Calculated properties

We ran PBEsol on a neutral Co-on-Cr antisite in CoCr4InSe8 [F-43m] (relative to the pure elements, supercell of 28 atoms) and found that its E_form is 0.63 eV.